First-principles data

crystal & symmetry & system & theory & remark & result \\
\hline
Er3CuSnS7 & P63 & Er vacancy & HSE06 & further charges may be stable; 4f levels left out & ε(+/2-) − E$_v$ 0.78 eV; E$_c$ − ε(+/2-) 1.70 eV; ε(2-/3-) − E$_v$ 1.21 eV; E$_c$ − ε(2-/3-) 1.27 eV \\
CuAu-I ordered In$_{0.5}$Ga$_{0.5}$As & P-4m2 & As interstitial & r²SCAN+rVV10 with HSE06 band edges & - & ε(+/0) − E$_v$ 0.54 eV; donor ionization energy (+/0) 0.17 eV \\
clinopyroxene ZnSiO$_3$ & - & interstitial H atom & HSE06 & - & ε(+/-) − E$_v$ 4.44 eV; E$_c$ − ε(+/-) 1.10 eV \\
parascandolaite (KMgF$_3$) & - & O atom occupying a F lattice site & HSE06 & - & ε(+/0) − E$_v$ 1.56 eV; donor ionization energy (+/0) 8.05 eV; acceptor ionization energy (0/-) 5.02 eV; E$_c$ − ε(0/-) 4.59 eV \\
NaCdAs & Pnma & Ho atom occupying a Na lattice site & r²SCAN with HSE06 band edges & further charges may be stable; 4f levels left out & ε(2+/+) − E$_v$ 0.23 eV; E$_c$ − ε(2+/+) 0.01 eV; ε(+/0) − E$_v$ 0.23 eV; donor ionization energy (+/0) 0.00 eV \\
Aurivillius-phase Bi$_2$W$_2$O$_9$ & Pbcn & Bi interstitial & r²SCAN with HSE06 band edges & - & ε(3+/+) − E$_v$ 2.41 eV \\
PtI3 & C2/c & O on I's site, site 8f at 0.14 0.1 0.12 & HSE06 & - & acceptor ionization energy (0/-) 0.60 eV; E$_c$ − ε(0/-) 0.40 eV \\
Sr$_3$ZnPtO$_6$ & R-3c & Zn vacancy & HSE06 & further charges may be stable & acceptor ionization energy (0/-) 0.57 eV; E$_c$ − ε(0/-) 3.83 eV; ε(-/2-) − E$_v$ 1.04 eV; E$_c$ − ε(-/2-) 3.35 eV \\
ordered InAs$_{0.5}$P$_{0.5}$ & P-4m2 & C atom occupying a P lattice site & r²SCAN+rVV10 with HSE06 band edges & - & acceptor ionization energy (0/-) 0.02 eV; E$_c$ − ε(0/-) 0.86 eV \\
Lu$_5$GaS$_9$ & P-1 & S interstitial & r²SCAN with HSE06 band edges & further charges may be stable & ε(2+/0) − E$_v$ 0.57 eV; E$_c$ − ε(2+/0) 2.19 eV; ε(0/2-) − E$_v$ 2.54 eV; E$_c$ − ε(0/2-) 0.22 eV \\
CuMg$_2$AlSe$_4$ & I-42m & F atom occupying a Se lattice site & HSE06 & - & ε(+/0) − E$_v$ 2.10 eV; donor ionization energy (+/0) 0.61 eV; acceptor ionization energy (0/-) 2.16 eV; E$_c$ − ε(0/-) 0.55 eV \\
ScVO$_4$ & Cmcm & Sc interstitial & r²SCAN with HSE06 band edges & further charges may be stable & ε(3+/2+) − E$_v$ 2.99 eV; E$_c$ − ε(3+/2+) 1.64 eV; ε(2+/+) − E$_v$ 3.41 eV; E$_c$ − ε(2+/+) 1.22 eV; ε(+/0) − E$_v$ 3.98 eV \\
β-Si3N4 & P63/m & Si on N's site next to Ti on Si's site & r²SCAN & some electrons of Si_N–Ti_Si(-3) may be the host's own; some electrons of Si_N–Ti_Si(-4) may be the host's own; Si_N–Ti_Si(-4) may not be converged & ε(3-/4-) − E$_v$ 4.98 eV \\
melt-quenched amorphous Hf$_{33.33}$O$_{66.67}$ & - & interstitial Fe atom, mean over sites & HSE06 & this method failed its lab check; a learned potential made the glass & ε(+/0) − E$_v$ 4.74 eV; donor ionization energy (+/0) 0.91 eV \\
monoclinic Li$_3$BN$_2$ & - & N interstitial & HSE06 & - & ε(+/0) − E$_v$ 0.49 eV; donor ionization energy (+/0) 4.21 eV; acceptor ionization energy (0/-) 2.31 eV; E$_c$ − ε(0/-) 2.39 eV; ε(-/3-) − E$_v$ 3.03 eV; E$_c$ − ε(-/3-) 1.67 eV \\
AgIn5Se8 & P-42m & interstitial H & r²SCAN+rVV10 with HSE06 band edges & - & ε(+/0) − E$_v$ 1.17 eV; donor ionization energy (+/0) 0.02 eV \\